Computed values

Q: What does DFT (r2SCAN) give for ordered Mg0.25Zn0.75F2 in Cm?
A: The pressure coefficient of the band gap dE_g/dP is 15.4 meV/GPa, the computed band gap volume deformation potential is -1.37 eV, the computed direct-gap volume deformation potential aV is -2.48 eV and the K is 88.7 GPa.

Task: estimate the DFT (r2SCAN) result for the (110) surface of Cu2MnSiSe4 in Pmn21 (ending in MnSe over CuSe).
Answer: μ_loc (topmost Mn atoms) 4.24 μB